{"formula": "CsV2Br6", "sg": "C2/m", "xc": "r2SCAN+U+rVV10", "volume of the conventional unit cell (Z = 2) [Å³]": 627.1, "volume per atom [Å³]": 34.84}